tetragonal CrFe5Tl2 intermetallic [No. 139] by GGA-PBEsol (remark: another spin order may be lower) -> magnetic moment per formula unit 10.88 μB
tetragonal aluminum carbide (Al2C) [No. 141] by r²SCAN -> magnetic moment 0.00 μB/formula unit